First-principles data

La2AgAu2 in P4/mbm / r2SCAN / field gradient Vzz (La): 3.58 ×10²¹ V/m² / quadrupole coupling size (La): 17.8 MHz / highest NQR line (La): 3.82 MHz / field gradient Vzz (Ag): 7.60 ×10²¹ V/m² / field gradient's asymmetry (Ag): 0.00
MgPd4PtSb in P4/mmm, tetragonal / r2SCAN / field gradient Vzz (Mg): 0.17 ×10²¹ V/m² / field gradient's asymmetry (Mg): 0.00 / quadrupole coupling size (Mg): 0.797 MHz / highest NQR line (Mg): 0.239 MHz / field gradient Vzz (Pd): 4.24 ×10²¹ V/m²
SrLaAuSe3 in Pnma, orthorhombic / r²SCAN+rVV10 / field gradient Vzz (Sr): -2.21 ×10²¹ V/m² / field gradient's asymmetry (Sr): 0.14 / quadrupole coupling size (Sr): 16.3 MHz / highest NQR line (Sr): 2.71 MHz / field gradient Vzz (La): 2.28 ×10²¹ V/m²
Ti8FeCo2 in C2/m / r2SCAN / field gradient Vzz (Fe): 3.69 ×10²¹ V/m² / field gradient's asymmetry (Fe): 0.15 / field gradient Vzz (Co): 6.07 ×10²¹ V/m² / field gradient's asymmetry (Co): 0.28 / quadrupole coupling size (Co): 61.7 MHz / highest NQR line (Co): 13.1 MHz
Ta3Si in I-4, tetragonal / r2SCAN / field gradient Vzz (Si): 2.33 ×10²¹ V/m² / field gradient's asymmetry (Si): 0.23
Na2MgSiO4 in Pna21 / r2SCAN / field gradient Vzz (Mg): -0.40 ×10²¹ V/m² / field gradient's asymmetry (Mg): 0.72 / quadrupole coupling size (Mg): 1.91 MHz / highest NQR line (Mg): 0.528 MHz / field gradient Vzz (Si): 0.28 ×10²¹ V/m² / field gradient's asymmetry (Si): 0.83
KEu2Cl6 in P-31m, trigonal / r²SCAN+rVV10 / field gradient Vzz (K): 0.46 ×10²¹ V/m² / field gradient's asymmetry (K): 0.00 / quadrupole coupling size (K): 0.666 MHz / highest NQR line (K): 0.333 MHz / field gradient Vzz (Cl): -2.93 ×10²¹ V/m² / field gradient's asymmetry (Cl): 0.09
Mg2MoGa3 in Cmcm, orthorhombic / r2SCAN / field gradient Vzz (Mg): 1.66 ×10²¹ V/m² / field gradient's asymmetry (Mg): 0.04 / quadrupole coupling size (Mg): 7.97 MHz / highest NQR line (Mg): 2.39 MHz / field gradient Vzz (Mo): -1.39 ×10²¹ V/m² / field gradient's asymmetry (Mo): 1
Sc4C2SbTe in P-6m2, hexagonal / r2SCAN / field gradient Vzz (C): 0.33 ×10²¹ V/m² / field gradient's asymmetry (C): 0.00 / field gradient Vzz (Sb): -33.4 ×10²¹ V/m² / field gradient's asymmetry (Sb): 0.00 / quadrupole coupling size (Sb): 438 MHz / highest NQR line (Sb): 131 MHz
Dy2Au2In in P4/mbm, tetragonal / r2SCAN / field gradient Vzz (In): 7.00 ×10²¹ V/m² / field gradient's asymmetry (In): 0.00 / quadrupole coupling size (In): 131 MHz / highest NQR line (In): 21.8 MHz
C13H12N4O9S in P-1 / r²SCAN+rVV10 / field gradient Vzz (S): 2.65 ×10²¹ V/m² / field gradient's asymmetry (S): 0.53 / quadrupole coupling size (S): 4.44 MHz / highest NQR line (S): 2.32 MHz
SrYAgTe3 in Cmcm, orthorhombic / r²SCAN+rVV10 / field gradient Vzz (Ag): 2.13 ×10²¹ V/m² / field gradient's asymmetry (Ag): 0.33 / field gradient Vzz (Sr): -2.23 ×10²¹ V/m² / field gradient's asymmetry (Sr): 0.24 / quadrupole coupling size (Sr): 16.5 MHz / highest NQR line (Sr): 2.73 MHz
Ag2CuRhF6 in P2_1/c, monoclinic / r2SCAN / field gradient Vzz (Ag): -2.81 ×10²¹ V/m² / field gradient's asymmetry (Ag): 0.48 / field gradient Vzz (Cu): 0.26 ×10²¹ V/m² / field gradient's asymmetry (Cu): 0.33 / quadrupole coupling size (Cu): 1.39 MHz / highest NQR line (Cu): 0.707 MHz
Na2AuAs in Cmcm, orthorhombic / r2SCAN / field gradient Vzz (Na): -0.68 ×10²¹ V/m² / field gradient's asymmetry (Na): 0.37 / quadrupole coupling size (Na): 1.70 MHz / highest NQR line (Na): 0.870 MHz / field gradient Vzz (As): -9.23 ×10²¹ V/m² / field gradient's asymmetry (As): 0.07
La3CuAg2In3 in P-62m / r2SCAN / field gradient Vzz (La): 1.97 ×10²¹ V/m² / field gradient's asymmetry (La): 0.98 / quadrupole coupling size (La): 9.82 MHz / highest NQR line (La): 1.89 MHz / field gradient Vzz (Cu): -0.99 ×10²¹ V/m² / field gradient's asymmetry (Cu): 0.00
Ni8Al2Si in C2/m / r2SCAN / field gradient Vzz (Al): -0.86 ×10²¹ V/m² / field gradient's asymmetry (Al): 0.56 / quadrupole coupling size (Al): 3.06 MHz / highest NQR line (Al): 0.871 MHz / field gradient Vzz (Si): -1.52 ×10²¹ V/m² / field gradient's asymmetry (Si): 0.29
Cs2MgPo2 in Ibam / r²SCAN+rVV10 / field gradient Vzz (Cs): -2.99 ×10²¹ V/m² / field gradient's asymmetry (Cs): 0.55 / quadrupole coupling size (Cs): 0.248 MHz / highest NQR line (Cs): 0.051 MHz / field gradient Vzz (Mg): -0.35 ×10²¹ V/m² / field gradient's asymmetry (Mg): 0.50
Ba2InNbO6 in P4/mmm, tetragonal / r2SCAN / field gradient Vzz (Ba): -1.30 ×10²¹ V/m² / field gradient's asymmetry (Ba): 0.00 / quadrupole coupling size (Ba): 7.44 MHz / highest NQR line (Ba): 3.72 MHz / field gradient Vzz (In): 18.8 ×10²¹ V/m² / field gradient's asymmetry (In): 0.00
Sr4Cu3Zn in Pmm2, orthorhombic / r2SCAN / field gradient Vzz (Zn): 3.65 ×10²¹ V/m² / field gradient's asymmetry (Zn): 0.90 / quadrupole coupling size (Zn): 10.8 MHz / highest NQR line (Zn): 2.89 MHz
CaInGaSn in Pmmm, orthorhombic / r2SCAN / field gradient Vzz (Ca): -0.45 ×10²¹ V/m² / field gradient's asymmetry (Ca): 0.09 / quadrupole coupling size (Ca): 0.445 MHz / highest NQR line (Ca): 0.095 MHz / field gradient Vzz (In): 4.28 ×10²¹ V/m² / field gradient's asymmetry (In): 0.64
Na2ZrSe3 in C2/m, monoclinic / r2SCAN / field gradient Vzz (Zr): -0.89 ×10²¹ V/m² / field gradient's asymmetry (Zr): 0.22 / quadrupole coupling size (Zr): 3.77 MHz / highest NQR line (Zr): 1.12 MHz
Cs3KNp2Se6 in C2/m / r²SCAN+rVV10 / field gradient Vzz (K): 2.15 ×10²¹ V/m² / field gradient's asymmetry (K): 0.65 / quadrupole coupling size (K): 3.13 MHz / highest NQR line (K): 1.67 MHz
V2RuIr in P2_1/m, monoclinic / r2SCAN / field gradient Vzz (Ru): 3.27 ×10²¹ V/m² / quadrupole coupling size (Ru): 36.4 MHz / highest NQR line (Ru): 10.5 MHz
Rb2NaCrI6 in C2/m, monoclinic / r²SCAN+U+rVV10 / field gradient Vzz (Rb): 1.03 ×10²¹ V/m² / field gradient's asymmetry (Rb): 0.27 / quadrupole coupling size (Rb): 3.32 MHz / highest NQR line (Rb): 1.68 MHz / field gradient Vzz (Na): -0.29 ×10²¹ V/m² / field gradient's asymmetry (Na): 0.19
C6H6CuIN2O in P2_1/c, monoclinic / r²SCAN+rVV10 / field gradient Vzz (Cu): -5.17 ×10²¹ V/m² / field gradient's asymmetry (Cu): 0.40 / quadrupole coupling size (Cu): 27.5 MHz / highest NQR line (Cu): 14.1 MHz / field gradient Vzz (O): 20.6 ×10²¹ V/m² / field gradient's asymmetry (O): 0.68
La3Al2Si2 in Immm, orthorhombic / r2SCAN / field gradient Vzz (Al): 0.61 ×10²¹ V/m² / field gradient's asymmetry (Al): 0.53 / quadrupole coupling size (Al): 2.16 MHz / highest NQR line (Al): 0.618 MHz / field gradient Vzz (Si): -0.99 ×10²¹ V/m² / field gradient's asymmetry (Si): 0.23
C7H5N3O in P2_1/c, monoclinic / r²SCAN+rVV10 / field gradient Vzz (O): 19.4 ×10²¹ V/m² / field gradient's asymmetry (O): 0.16 / quadrupole coupling size (O): 12.0 MHz / highest NQR line (O): 3.58 MHz
YPoI in Pmmn, orthorhombic / r²SCAN+rVV10 / field gradient Vzz (Y): 2.81 ×10²¹ V/m² / field gradient's asymmetry (Y): 0.18 / field gradient Vzz (Po): 7.47 ×10²¹ V/m² / field gradient's asymmetry (Po): 0.63 / field gradient Vzz (I): -16.0 ×10²¹ V/m² / field gradient's asymmetry (I): 0.19
K6MnS4 in P6_3mc, hexagonal / r²SCAN+rVV10 / field gradient Vzz (Mn): 0.28 ×10²¹ V/m² / field gradient's asymmetry (Mn): 0.00 / quadrupole coupling size (Mn): 2.21 MHz / highest NQR line (Mn): 0.664 MHz
MgAg3Ga in P2_1/c, monoclinic / r2SCAN / field gradient Vzz (Mg): 0.49 ×10²¹ V/m² / field gradient's asymmetry (Mg): 0.54 / quadrupole coupling size (Mg): 2.38 MHz / highest NQR line (Mg): 0.680 MHz / field gradient Vzz (Ga): -1.82 ×10²¹ V/m² / field gradient's asymmetry (Ga): 0.93
Pd2PtAg6 in C2/m, monoclinic / r2SCAN / field gradient Vzz (Pd): 0.81 ×10²¹ V/m² / field gradient's asymmetry (Pd): 0.70 / quadrupole coupling size (Pd): 13.0 MHz / highest NQR line (Pd): 3.61 MHz
SrCa2 in P-3m1, trigonal / r2SCAN / field gradient Vzz (Sr): -1.56 ×10²¹ V/m² / field gradient's asymmetry (Sr): 0.00 / quadrupole coupling size (Sr): 11.5 MHz / highest NQR line (Sr): 1.92 MHz / field gradient Vzz (Ca): 0.24 ×10²¹ V/m² / field gradient's asymmetry (Ca): 0.00